With r2SCAN, we obtain for CaRuO4 in P-1, no. 2 a vibrational free energy F_vib at T = 50 K of 66 meV/atom, a vibrational free energy F_vib at T = 100 K of 65 meV/atom, a vibrational free energy F_vib at T = 200 K of 55 meV/atom, a vibrational free energy F_vib at T = 298 K of 37 meV/atom, a vibrational free energy F_vib at T = 600 K of -53 meV/atom and a vibrational free energy F_vib at T = 1000 K of -227 meV/atom.
Calculations on Hf3PtSe8 in P1, no. 1 with r2SCAN+D3(BJ) yield a cell volume per atom of 24 A^3/atom.
Calculations on Y8As3PS3 in R-3m, no. 166 with r2SCAN yield a real permittivity ε′ at 633 nm of 0.83 and an imaginary dielectric function ε_2(633 nm) of 3.9.
Calculations on PbTi3O7 in P21/m, no. 11 with r2SCAN yield an average linear thermal expansion coefficient at 300 K of 9.1 10⁻⁶/K, a mean CLTE, 300 K to 1000 K of 10.4 10⁻⁶/K, a fully quasi-harmonic thermal expansion coefficient at 300 K of 9.7 10⁻⁶/K, a Grüneisen parameter γ at 300 K of 1.50, a thermal pressure coefficient at 300 K of 3.9 MPa/K and a ΔV_ZP/V_static of 0.70 % of volume.
Calculations on SrY2Te4 in P2/m, no. 10 with r2SCANh yield a theoretical E_gap of 1.5 eV.
With r2SCAN-L, we obtain for HfAl2Ga6 in P6/mmm, no. 191 a formation energy per atom of 0.0 eV per atom.
With HSE06, we obtain for TlSrMnBr5 in C2/c, no. 15 a largest absolute integrated magnetization in any Mn atomic sphere of 4.44 μB.
Calculations on CaTaNb2O8 in Cmmm, no. 65 with r2SCAN yield a reflectivity for light of wavelength 450 nm of 17 %, a reflectivity for light of wavelength 550 nm of 15 %, a reflectivity for light of wavelength 633 nm of 12 % and a reflectivity for light of wavelength 650 nm of 12 %.
Calculations on HgI2 on HfS2 with r2SCAN+rVV10 with HSE06 band edges (remark: this method failed a lab check: barrier for holes) yield a ΔE_v (HfS2 relative to HgI2) of -0.409 eV.
With r2SCAN, we obtain for Rb6Cr7Te10 in Amm2, no. 38 a maximum local moment m_max of 3.65 μB, a μ_0M_s of 0.00 T and a lowest energy among non-FM spin configurations, referenced to FM of -54 meV per magnetic atom.
Calculations on a Mg_{La} center in rhombohedral perovskite LaGaO3 (in the growth that favours it most) with r2SCAN with HSE06 band edges (remark: further charges may be stable) yield a ΔE_f(q = +1) with the Fermi energy at the VBM of 2.27 eV and a ΔE_f(q = -1) with the Fermi energy at the VBM of 4.02 eV.
With r2SCAN, we obtain for La3AsO3 in C2/m, no. 12 (at 600 K) a median mean free path of heat-carrying phonons of 6.9 nm, a median speed of heat-carrying phonons of 2.1 km/s and a median phonon scattering time for heat-carrying modes of 3.3 ps.
With r2SCAN, we obtain for LaAgIn2 in Cmcm, no. 63 a reflectivity for light of wavelength 450 nm of 49 %, a reflectivity for light of wavelength 550 nm of 45 %, a reflectivity for light of wavelength 633 nm of 53 % and a reflectivity for light of wavelength 650 nm of 55 %.
Calculations on ErIrGe in Pnma, no. 62 with r2SCAN yield a n(Ge 4p) per atom summed over filled states of 2.9 and a Ge 4p-band center vs. E_F (occupied states) of -3.72 eV.
With r2SCAN, we obtain for NpPt in Cmcm, no. 63 (remark: doubtful: the cells may be in different spin or electronic states, so their differences needn't come from the stated change) a net magnetic moment μ of 2.0 Bohr magnetons per atom.
Calculations on BaLa2Ti3O10 in Cmcm, no. 63 with r2SCAN yield a theoretical min. direct gap of 2.56 eV.
With r2SCAN+rVV10, we obtain for rhombohedral RbTbS2 (10-14) covered by cubic BaF2 (110) an interfacial work of separation of 0.771 J/m², a smallest cross-interface atomic separation of 2.25 Å and a dipole potential step across the interface of -1.30 eV.
Calculations on melt-quenched amorphous As5Te50Se45 with r2SCAN+rVV10 (remark: a learned potential made the glass; this method failed its lab check; its conductivities tend to be low) yield an Allen–Feldman thermal conductivity κ_AF at T = 600 K of 0.142 W/m·K.
Calculations on Sr2Cu4GeSb3 in P-4m2 with r2SCAN yield a modulus of elasticity in shear of 27.6 GPa, a Young's modulus of 73.3 GPa, a Poisson ratio (ν) of 0.33, a calculated density of 6.75 g/cm^3 and a K of 70.3 GPa.
Calculations on ordered Ba0.5Sr0.5F2 in P4/mmm, no. 123 with r2SCAN yield a B/G ratio of 2.25, a P-wave velocity V_P of 4.79 km/s, a S-wave velocity V_S of 2.53 km/s, an average sound speed v_avg of 2.83 km/s, a Θ_D of 322 K and a κ_ph,min of 0.80 W/m·K.
Calculations on Sc3GaAl3N7 in R3m with PET-MAD-S 1.6 (machine-learned potential) yield a formation energy per atom of -1.6 eV per atom.
With LDA, we obtain for Pt4AgTiCu4 in Pmmm, no. 47 (-4.5% biaxial strain in the (100) plane, other dimensions held) a density of electronic states g(E) within roughly 0.2 eV on either side of the Fermi level of 0.469 states/eV per atom.
With r2SCAN, we obtain for YTiBO5 in C2/c, no. 15 a m_e* (DOS) of 2.3 m₀, an effective DOS N_c (T = 300 K) of 8.7e+19 cm^-3, a CB1–CB2 separation of 0.30 eV, a hole effective mass of 2.6 m₀, a density-of-states mass m_d* for holes of 4.9 m₀ and an effective density of states in the valence band at 300 K of 2.7e+20 cm^-3.
Calculations on Al3P2As in I-4m2, no. 119 (+2% biaxial strain in the (001) plane) with r2SCAN+D4 yield a strain energy per atom of 6.694 meV/atom and a mean biaxial stress (tension positive) of 2.538 GPa.
Calculations on MgAgAl in Imma, no. 74 with r2SCAN yield a density of electronic states at ε_F of 0.21 per eV per atom.
Calculations on LiEu2Al(CN2)4 in C2/c, no. 15 with r2SCAN yield a size of the Al NMR quadrupolar coupling C_Q of 2.11 MHz and a highest ν_NQR(Al) of 0.588 MHz.
With r2SCAN, we obtain for Ba5Y in P4/mmm, no. 123 a n(Ba 5p) per atom summed over filled states of 6.0, a Ba 5p-band center vs. E_F (occupied states) of -14.54 eV, a n(Y 4d) per atom summed over filled states of 2.1 and an Y 4d-band center vs. E_F (occupied states) of -0.51 eV.
With r2SCAN, we obtain for CoBe3 in Immm, no. 71 a cell volume per atom of 8 A^3/atom.
With a dielectric-dependent hybrid + spin-orbit coupling, we obtain for the interface of β-(AlxGa1−x)2O3 (x = 0.375) with β-(AlxGa1−x)2O3 (x = 0.75), (010) orientation, at the in-plane lattice constant of β-Al1.25Ga0.75O3 a ΔE_c (β-Al1.5Ga0.5O3 relative to β-Al0.75Ga1.25O3) of 0.752 eV, a theoretical E_g(β-Al0.75Ga1.25O3) of 6.104 eV and a theoretical E_g(β-Al1.5Ga0.5O3) of 7.003 eV.
Calculations on FeCo5Pt6 in Immm, no. 71 with r2SCAN yield a Fe-3d N(E_F) per eV per Fe atom of 0.48, a Co-3d N(E_F) per eV per Co atom of 1.04 and a Pt-5d N(E_F) per eV per Pt atom of 0.29.
Calculations on Y4MgAgZn2 in R-3m, no. 166 with r2SCAN yield an average Bader charge of Y of 1.41 e, an average Bader charge of Mg of 0.21 e, an average Bader charge of Ag of -1.82 e and an average Bader charge of Zn of -2.02 e.
With r2SCAN + spin-orbit coupling, we obtain for positive charge carriers (holes) in LaAuTeS in R-3m, no. 166 (remark: The undoped crystal's own electrons and holes change the coefficient by 10 μV/K or more up to 10¹⁹ per cm³ at 300 K, up to 10²⁰ at 600 K and up to 10²⁰ at 900 K, and the second set's often at heavier doping and lower temperature too. Those values, of which some even have their sign reversed, hang on the gap, and on giving electrons and holes the same relaxation time. r2SCAN can close a real gap) a maximum power factor divided by relaxation time at 300 K of 4.0 ×10¹⁰ W/(m K² s), a maximum power factor divided by relaxation time at 600 K of 13 ×10¹⁰ W/(m K² s) and a maximum power factor divided by relaxation time at 900 K of 26 ×10¹⁰ W/(m K² s).